monoclinic InN2Sc [C2/m]
functional: DFT-LDA
volume of the unit cell: 185.9 Å³
number of formula units Z: 4

monoclinic Al3Be2Cu2LiMg2S10 [P21]
functional: r2SCAN meta-GGA
volume of the unit cell: 742.8 Å³
number of formula units Z: 2

rhombohedral B4H2Sc2Zr [R-3m]
functional: r2SCAN meta-GGA
volume of the unit cell (hexagonal axes, 27 atoms): 261.9 Å³

Ag3Zn3Sn2 [Pmm2]
functional: DFT (PBE)
volume of the unit cell (8 atoms): 155.9 Å³
volume per atom: 19.48 Å³

Ca3RuO6 [C2/m]
functional: r2SCAN meta-GGA
volume of the unit cell: 259.2 Å³
number of formula units Z: 2

orthorhombic CaLu3Se4 [Cmmm]
functional: SevenNet-0 (machine-learned potential)
volume of the unit cell: 373.9 Å³
number of formula units Z: 2

monoclinic NiPtSi4Zr2 [Pm]
functional: PET-OMat-S (machine-learned potential)
volume of the unit cell (8 atoms): 128.6 Å³

cubic potassium hexabromoselenate(IV) (K2SeBr6) [Fm-3m]
functional: PET-OMAD-S (machine-learned potential)
volume of the unit cell (Z = 4): 1109 Å³

θ-tantalum(III) nitride [P-6m2]
functional: rSCAN
volume of the unit cell: 21.50 Å³
number of formula units Z: 1

tetragonal Co2CuPd2 [I4mm]
functional: DFT-LDA
volume of the unit cell (10 atoms): 119.6 Å³
volume per atom: 11.96 Å³

orthorhombic tridymite (silicon(IV) oxide) [C2221]
functional: MACE-MPA-0 (machine-learned potential)
volume of the unit cell: 379.1 Å³
number of formula units Z: 8

rhombohedral GaPu [R-3m]
functional: DFT-LDA
remark: not the ground state; doubtful: it relaxed to a cell whose proportions differ from the given one's by over 8%
volume of the unit cell (hexagonal axes): 94.77 Å³
number of formula units Z: 3

MgRu3Sb3 [P2/m]
functional: r2SCAN+rVV10
volume of the unit cell (70 atoms): 1250 Å³

Ga5PAs2Sb2 [R3m]
functional: DFT (PBE)
volume of the unit cell (hexagonal axes): 766.6 Å³
number of formula units Z: 3

güggenite (Cu2MgO3)
functional: DFT (PBEsol)
volume of the unit cell: 119.6 Å³
number of formula units Z: 2
volume per atom: 9.964 Å³

monoclinic Mg11PdSr [C2/m]
functional: r2SCAN meta-GGA
volume of the unit cell: 606.8 Å³
number of atoms in the cell: 26
volume per atom: 23.34 Å³